SrCaSn<sub>2</sub>Te<sub>4</sub> (P2/m), point defect Ga<sub>Sn</sub> (site 1 of 2), sublattice concentration 1/8 by HSE06 hybrid DFT → theoretical E<sub>gap</sub> (HOMO-LUMO) 0.000 eV
CsAuNH3 (C2/c), Hg substituting for Au, 1 in 8 by DFT (PBEsol) → theoretical E<sub>gap</sub> (HOMO-LUMO) 0.000 eV
CsLi<sub>2</sub>H<sub>3</sub>O<sub>3</sub> (P2<sub>1</sub>/m), point defect P<sub>O</sub> (site 2 of 3), 4.17% P doping by DD-RSH-CAM → theoretical E<sub>gap</sub> (HOMO-LUMO) 3.985 eV, cell spin magnetic moment 1 μB, highest spin magnetic moment among all atomic sites 0.114 μB
zinc tungstate (P2/c), point defect P<sub>Zn</sub>, sublattice concentration 1/8 by CAM-B3LYP → theoretical E<sub>gap</sub> (HOMO-LUMO) 4.784 eV, cell spin magnetic moment 1 μB